Computed values

Formula; Symmetry; Method; Result
Li2SiWO6; R3; DFT (LDA); volume of the unit cell (hexagonal axes, 30 atoms) 282.1 Å³
NbCrPt6; P-6m2; HISS; volume of the unit cell (Z = 1) 121.6 Å³
Ca5(BO3)3F; Cm; r2SCAN+D4; "volume of the unit cell (36 atoms) 448.9 Å³; volume per atom 12.47 Å³"
Y2Ru3Ga; R-3m; DFT (r2SCAN); "volume of the unit cell (hexagonal axes) 322.6 Å³; number of atoms in the cell 18"
TiV2Rh9; P-3m1; hybrid DFT (HSE06); "volume of the unit cell 160.5 Å³; number of atoms in the cell 12; volume per atom 13.38 Å³"
SnMo2S5Se; Cm; rVV10; "volume of the unit cell 382.5 Å³; number of formula units Z 2; volume per atom 21.25 Å³"
PbGeSSe; Pmm2; WC; "volume of the unit cell 103.0 Å³; number of atoms in the cell 4"
gallium monophosphide; -; DFT (r2SCAN); volume of the unit cell (8 atoms) 164.5 Å³
dysprosium orthovanadate; I41/amd; DFT (r2SCAN); "volume of the unit cell 318.5 Å³; number of formula units Z 4; volume per atom 13.27 Å³"
ScZrN2; C2/m; vdW-DF3-opt2; "volume of the unit cell (8 atoms) 92.94 Å³; volume per atom 11.62 Å³"
Na4Cl; R-3m; DFT (r2SCAN); "volume of the unit cell (hexagonal axes) 495.1 Å³; number of atoms in the cell 15"
Ba2V3MoAs4; P4/nmm; DFT (r2SCAN); volume of the unit cell (20 atoms) 442.4 Å³